LiPd2Sb in Fm-3m was studied in r2SCAN, where its ρ_calc equals 8.97 g/cm3, its energy above the convex hull of competing phases equals -24 meV per atom, its cohesive energy per atom equals 3.69 eV per atom and its N(EF) equals 0.38 per eV per atom.

Within r2SCAN, ordered Ba₀.₅Ca₁.₅Cu in Pm, #6 is found to have a ρ_calc of 3.14 g/cm3, an energy above the convex hull of competing phases of 33 meV per atom, a cohesive energy per atom of 2.72 eV per atom and a N(EF) of 0.85 per eV per atom.